trigonal K3Ta2AsO9 (space group #164)
functional: MACE-MPA-0 (machine-learned potential)
VRH shear modulus G: 116.5 GPa
Hill Young's modulus EH: 283.4 GPa
single-crystal elastic constant C11: 320.5 GPa
single-crystal elastic constant C12: 87.68 GPa
single-crystal elastic constant C13: 92.73 GPa
single-crystal elastic constant C33: 309.9 GPa

KAlSb4 (space group Pnma)
functional: HSE06 hybrid DFT
theoretical Eg (direct): 0.71 eV
theoretical band gap including spin-orbit coupling: 0.63 eV
theoretical minimum direct band gap with spin-orbit coupling: 0.63 eV

orthorhombic Ca2HfS4 (space group #65), holes
functional: r2SCAN + SOC
S (900 K, doping 1e+18 cm⁻³): 750 uV/K
S (900 K, doping 1e+19 cm⁻³): 552 uV/K
S (900 K, doping 1e+20 cm⁻³): 358 uV/K
S (900 K, doping 1e+21 cm⁻³): 185 uV/K

tetragonal Tl3Re2NBr10 (space group #139)
functional: r2SCAN+rVV10
Tl 6s electron count per atom (filled states): 2.0
Tl 6s-band center vs. VBM (occupied states): -3.65 eV
Tl 6p electron count per atom (filled states): 0.6
Tl 6p-band center vs. VBM (occupied states): -2.36 eV
Re 5d electron count per atom (filled states): 5.0
Re 5d-band center vs. VBM (occupied states): -3.31 eV

diamond-cubic germanium (space group #227), Al_Ge–F_i pair
functional: HSE06 hybrid DFT
net spin magnetic moment ms at defect charge 0: 0 μ_B
net spin magnetic moment ms at defect charge -2: 0 μ_B

rhombohedral GaAlNAs (space group #160)
functional: r2SCAN+SOC
mean atomic volume: 16.3 Å³ per atom

Ag8GeS6 (space group Pna21)
functional: r2SCAN0
theoretical Eg (direct): 2.45 eV
measured: band gap = 1.39 eV (single crystal, photocurrent quantum yield spectra)

monoclinic Rb2Pb3Cl8 (space group #12)
functional: r2SCAN+rVV10
Cl 3p-band center vs. VBM (occupied states): -1.58 eV

AgNb(PO4)2 (space group C2/m)
functional: r2SCAN shifted to the HSE06 gap
long-wavelength refractive index: 1.80
electronic dielectric constant: 3.24
index of refraction at 589 nm: 1.85
long-wavelength Δn: 0.039
refractive-index anisotropy at 589 nm: 0.051
Abbe's number: 19

Sc2Rh5GaB2 (space group P4/mbm)
functional: r2SCAN meta-GGA
mean Bader atomic volume of scandium: 9.8 Å³
mean Bader atomic volume of rhodium: 16.9 Å³
mean Bader atomic volume of gallium: 12.2 Å³
mean Bader atomic volume of boron: 7.5 Å³

CsLiSnS2 (space group C2/m)
functional: r2SCAN+rVV10 shifted to the HSE06 gap
theoretical absorption edge offset above Eg: 0.66 eV
energy at which direct absorption first reaches 10 per micrometre: 3.23 eV
α_direct at λ = 589 nm: 0.00 per μm
maximum theoretical PV efficiency for a 0.5-micrometer-thick absorber (direct absorption only): 8.9 %

AgMnCl4 (space group C2/c)
functional: r2SCAN+U+rVV10
in-plane electron effective mass: 6.4 m₀
DOS effective mass md* of the conduction band: 6.4 m₀
Nc at 300 K: 4e+20 per cm³
splitting between the lowest CB and the next like-spin CB: 0.00 eV
effective mass of holes: 2.6 m₀
hole effective mass parallel to the layers: 2.3 m₀

triclinic C16H18Cl2N2OZn (space group #2)
functional: r2SCAN+rVV10
mh* at 4° from [1−10]: 7.5 m₀
mh* at 2° from [110]: 9.1 m₀

monoclinic Mg2Pd3Au4 (space group #12)
functional: r2SCAN meta-GGA
N_4d(EF) of Pd in states/(eV·Pd atom): 0.26
N_5d(EF) of Au in states/(eV·Au atom): 0.076

orthorhombic KHfF5 (space group #71)
functional: r2SCAN meta-GGA
ΔE_hull: 75 meV/atom
cohesive energy: 5.45 eV per atom
ρ: 3.70 g/cc
formation enthalpy with spin-orbit coupling: -3.786 eV per atom

tetragonal Sc4N3 (space group #139)
functional: r2SCAN meta-GGA
formation energy per atom: -1.83 eV per atom